Computed values

At the r2SCAN meta-GGA level, Pd12Pt3Ag in P4/mmm shows a closest Pd–Pd contact distance of 2.76 angstrom, a shortest Pd–Pt bond length of 2.76 angstrom and a shortest Pd–Ag bond length of 2.77 angstrom.